Simulation summary

the strontium scandium uranium oxide Sr2ScUO6 (Fm-3m, cubic) was studied in r2SCAN+U, where its density ρ equals 6.22 g/cm3. In experiments on K2BaSnTe4 (cubic), the density is 4.745 g/cm³ (single crystal, calculated from X-ray cell). the potassium barium tin telluride K2BaSnTe4 (I-42m, tetragonal) was studied in r2SCAN+rVV10, where its density ρ equals 4.77 g/cm3, its decomposition energy (negative if stable) equals 2 meV/atom and its cohesive energy equals 3.35 eV/atom. Experiment gives MnCl2 (scacchite, R-3m) a density of 2.988 g/cm³ (298 K, X-ray diffraction). Within r2SCAN+U+rVV10, MnCl2 (P-1) is found to have a density ρ of 3.12 g/cm3 and a decomposition energy (negative if stable) of 8 meV/atom. Ta3NiSe (P4/nmm) was studied in r2SCAN+rVV10, where its density ρ equals 13.25 g/cm3, its cohesive energy equals 6.90 eV/atom and its total DOS at the Fermi energy equals 0.474 per eV per atom. Fe2TiAl (P4/mmm) was studied in DFT (r2SCAN), where its density ρ equals 6.04 g/cm3, its decomposition energy (negative if stable) equals 48 meV/atom and its total DOS at the Fermi energy equals 0.57 per eV per atom. Within DFT (r2SCAN), A15 PbNb3 is found to have a density ρ of 10.53 g/cm3 and a total DOS at the Fermi energy of 1.61 per eV per atom. Within DFT (r2SCAN), BaCaSn (P4/nmm) is found to have a density ρ of 4.20 g/cm3 and a cohesive energy of 3.28 eV/atom. the sodium iron bromide Na2FeBr4 (Cmmm, orthorhombic) was studied in r2SCAN+rVV10, where its density ρ equals 3.69 g/cm3, its decomposition energy (negative if stable) equals 29 meV/atom and its cohesive energy equals 3.17 eV/atom. Within DFT (r2SCAN), Eu2HF3 (Pn-3m) is found to have a density ρ of 6.23 g/cm3, a decomposition energy (negative if stable) of 11 meV/atom and a cohesive energy of 4.78 eV/atom. Within DFT (r2SCAN), the potassium cobalt oxide K3CoO4 (I-42m, tetragonal) is found to have a density ρ of 2.77 g/cm3, a decomposition energy (negative if stable) of 69 meV/atom and a cohesive energy of 3.68 eV/atom. Within rev-vdW-DF2, Sb2SeI (P-3m1, trigonal) is found to have a density ρ of 5.73 g/cm3, a decomposition energy (negative if stable) of 26 meV/atom and a total DOS at the Fermi energy of 0.01 per eV per atom. Experimentally, Cu2SrGeSe4 (Ama2) has a density of 5.279 g/cm³ (orthorhombic, single crystal, from X-ray cell). Cu2SrGeSe4 (Ama2, orthorhombic) was studied in r2SCAN+rVV10, where its density ρ equals 5.43 g/cm3, its decomposition energy (negative if stable) equals 66 meV/atom and its cohesive energy equals 3.89 eV/atom.